r2SCAN+U gives Fe5Ga3O12 (No. 8) a volume of 11 A^3/atom. DFT (PBEsol) gives MgMnRu2 (No. 166) ((0001) plane strained biaxially by -1.5%) a unit-cell parameter a of 4.166 angstrom, a cell length c of 10.44 angstrom, a D_calc of 8.934 g/cm^3, an avg. NN distance r_NN of 2.557 angstrom, a shortest Mg nearest-neighbour distance of 2.560 angstrom and a maximum distance from Mg to its first-shell neighbors of 2.603 angstrom. r2SCAN with HSE06 band edges gives interstitial Ti (Ti_i) in anatase (TiO2) (remark: further charges may be stable) a photoluminescence linewidth at 300 K for recombination of a valence-band hole with the defect in charge state +3 of 0.64 eV. DFT (r2SCAN) gives YLuInF7 (Amm2) (on the lattice of LuScInF7) a lowest zone-centre optic mode frequency (negative when imaginary) of -87.46 cm⁻¹, a mean clamped-ion dielectric constant of 2.670 and a directionally averaged long-wavelength refractive index of 1.634. DFT (r2SCAN) predicts that La2CuZn (No. 123) has an EFG V_zz (La) of 1.20 ×10²¹ V/m², an EFG asymmetry parameter η at the La site of 0.00, a size of the La NMR quadrupolar coupling C_Q of 5.97 MHz, a highest ν_NQR(La) of 1.28 MHz, an EFG V_zz (Cu) of -0.17 ×10²¹ V/m² and an EFG asymmetry parameter η at the Cu site of 0.00. DFT (r2SCAN) gives Mg2NbN3 (No. 15) an average Bader volume of Mg of 5.0 Å^3, an average Bader volume of Nb of 10.8 Å^3 and an average Bader volume of N of 17.6 Å^3. DFT (r2SCAN) gives CaZnF4 (No. 36) a D_calc of 3.92 g/cm^3, a ΔE vs. competing phases of 64 meV atom⁻¹ and an E_coh of 4.53 eV/atom. r2SCAN+rVV10 gives CuSbAsTe (R-3m) an imaginary part of the interband dielectric function at 0.5 eV of 30, an imaginary part of the interband dielectric function at 0.75 eV of 25, an imaginary part of the interband dielectric function at 1 eV of 18, an imaginary part of the interband dielectric function at 1.25 eV of 8.4, an imaginary part of the interband dielectric function at 1.5 eV of 9.2 and an imaginary part of the interband dielectric function at 2 eV of 9.5. r2SCAN with HSE06 band edges gives the H interstitial (H_i) in Ca4Al6O13 (No. 217) a ZPL (h⁺ capture at q = 0) of 3.76 eV, a Franck–Condon relaxation energy on hole trapping by the 0 charge state of 2.92 eV, an average phonon energy for hole capture in charge state 0 of 137 meV and a classical NMP hole-capture barrier (initial charge state 0) of 0.06 eV. rev-vdW-DF2 predicts that V4S6TeSe (No. 1) has a formation energy of -0.9 eV/atom. DFT (r2SCAN) gives dilute-limit Ru incorporation in C49-TiSi2 (remark: it replaces Si) a heat of solution ΔH_sol at the solubility limit of 1.66 eV and a solute-induced volume change of 2.6 Å³ per solute atom. DFT (r2SCAN) gives Be2SnSiP4(1 0 1) surface (No. 82) (P-terminated, with Be and P beneath, from the bulk band edges) a surface ionization potential of 5.5 eV. DFT (r2SCAN) predicts that Rh5Ga2As(0 1 0) surface (No. 55) (terminated by half a layer of RhAs, with Rh beneath) has a half the trace of the surface stress tensor (tensile positive) of 2.6 N/m. DFT (r2SCAN) gives La2ZnSn2 (No. 12) a real part of the dielectric function at 633 nm of 6.7 and an imaginary part of the dielectric function at 633 nm of 21. r2SCAN+U gives CaW2O6 (No. 12) a phonon cut-off frequency ν_max of 786 cm⁻¹, a zone-center wavenumber ν_LO of the highest longitudinal mode of 776 cm⁻¹, a ⟨ω_ph⟩ of 368 cm⁻¹, a θ_D (from mean phonon frequency) of 706 K, a widest gap in the phonon density of states of 18 cm⁻¹ and a vibrational zero-point energy of 68.4 meV atom⁻¹. r2SCAN with HSE06 band edges gives Mg on La's site in La3CuSiS7 (P63) (in the growth that favours it most) (remark: further charges may be stable) a formation energy with the Fermi level at midgap of 0.98 eV. r2SCAN+rVV10 with HSE06 band edges gives a Br monovacancy (VBr) in Mg2BrCl3 (No. 166) (remark: further charges may be stable) a ZPL (h⁺ capture at q = 0) of 4.38 eV, a Franck–Condon relaxation energy on hole trapping by the 0 charge state of 1.62 eV, an average phonon energy for hole capture in charge state 0 of 32 meV, a lower limit of the Huang-Rhys parameter for hole capture at q = 0 of 50.9, a classical NMP hole-capture barrier (initial charge state 0) of 1.18 eV and a free-to-bound emission peak (radiative hole capture, initial q = 0) of 2.76 eV. DFT (r2SCAN) predicts that YPd5Al7 (No. 44) has an orbital-resolved DOS at E_F for Y 4d (eV⁻¹ per Y atom) of 0.64, an orbital-resolved DOS at E_F for Pd 4d (eV⁻¹ per Pd atom) of 0.24 and an orbital-resolved DOS at E_F for Al 3p (eV⁻¹ per Al atom) of 0.28. r2SCAN+U+rVV10 predicts that CsRb2Cu2Cl6 (No. 12) has a calculated band gap of 0.0 eV. DFT (r2SCAN) predicts that Nb2Co2Al (P4/mbm) has a plasma energy ħω_p of 2.79 eV, a root-mean-square Fermi velocity of 2.94 ×10⁵ m/s, a ρλ of 19.6 ×10⁻¹⁶ Ω m², a smallest intraband plasma frequency of 2.62 eV, a max. plasma freq. of 3.10 eV and a best-axis ρλ of 15.5 ×10⁻¹⁶ Ω m². hybrid DFT (HSE06) predicts that CaIr2GaSi(1 0 0) surface (No. 129) (4.1 Å thin film) (remark: doubtful: it includes the strain energy of another functional's geometry) has an E_surf of 1.6 J/m2. r2SCAN+U shifted to the HSE06 gap gives cubic double perovskite Sr2CrSbO6 a RI (long-wavelength limit) of 1.95, an optical permittivity ε_opt of 3.80, a refractive index at 589 nm of 1.98, a V_d of 40, a direct absorption edge (α = 1 μm⁻¹) of 5.25 eV and a calculated excess of the optical onset over the energy gap of 2.06 eV. DFT (r2SCAN) predicts that Ir3Si7 (No. 229) has a band gap pressure coefficient of 4.8 meV/GPa, a calculated slope of E_g versus the natural logarithm of volume of -0.98 eV, a calculated derivative of the smallest direct gap with respect to ln V of -0.82 eV and a B of 206 GPa. r2SCAN+U+rVV10 predicts that TiIBr2 (Amm2) has a max. atomic-sphere spin moment m_s of 0.82 μB and a ΔE (lowest non-altermagnetic order minus lowest altermagnetic order) of -0.5 meV per magnetic atom.